Simulation summary

Within GGA-PBEsol, MgPt4Ni2Pd2 [Imm2, no. 44] is found to have a conventional cell volume (Z = 2) of 251.4 Å³.

Within r²SCAN, HfSi2PoO8 [I-4, no. 82] is found to have a conventional cell volume (Z = 2) of 249.4 Å³.

Ni8SnAs2 [P-1, no. 2] was studied in r²SCAN, where its conventional cell volume (Z = 1) equals 134.0 Å³ and its volume per atom equals 12.18 Å³.

Sc7Co2Te2 [Imm2] was studied in r²SCAN, where its conventional cell volume equals 468.8 Å³ and its number of atoms in the cell equals 22.

Within r2SCAN+rVV10, Hg8Te3Se5 [Cm, no. 8] is found to have a conventional cell volume of 972.3 Å³ and a number of formula units Z of 2.

orthorhombic SiSe2 was studied in PBEsol+D3(BJ) (remark: doubtful: it relaxed to a cell whose proportions differ from the given one's by over 8%), where its conventional cell volume equals 295.3 Å³, its number of atoms in the cell equals 12 and its volume per atom equals 24.61 Å³.

Within r²SCAN, TiPdZn6 [Amm2] is found to have a conventional cell volume (Z = 2) of 229.3 Å³.

Zn7S2Se2Te3 [R3m, no. 160] was studied in r²SCAN, where its conventional cell volume (hexagonal axes, Z = 3) equals 1017 Å³ and its volume per atom equals 24.22 Å³.

IrAl2 [Fm-3m] was studied in r2SCAN-L, where its conventional cell volume equals 201.0 Å³ and its number of formula units Z equals 4.

Within SevenNet-l3i5 (machine-learned potential), Ga4AlP4Sb [Cm, no. 8] is found to have a conventional cell volume (20 atoms) of 447.4 Å³.

TiMo [Cmme] was studied in PET-MAD-S 1.6 (machine-learned potential), where its conventional cell volume (Z = 4) equals 130.0 Å³.

Within MACE-MPA-0+D3(BJ) (machine-learned potential), trigonal Te (remark: doubtful: it relaxed to a cell whose proportions differ from the given one's by over 8%) is found to have a conventional cell volume (3 atoms) of 92.46 Å³.

Within r²SCAN, MgCdZn3S5 [R3m, no. 160] is found to have a conventional cell volume (hexagonal axes) of 638.0 Å³ and a number of formula units Z of 3.

Within GGA-PBEsol, Au5Al [P4/mmm, no. 123] is found to have a conventional cell volume of 100.4 Å³ and a number of formula units Z of 1.

C15 HfNi2 [Fd-3m] was studied in GGA-PBEsol, where its conventional cell volume equals 317.9 Å³ and its number of formula units Z equals 8.

In5AlN3As3 [P3m1, no. 156] was studied in SevenNet-0 (machine-learned potential), where its conventional cell volume equals 253.8 Å³, its number of formula units Z equals 1 and its volume per atom equals 21.15 Å³.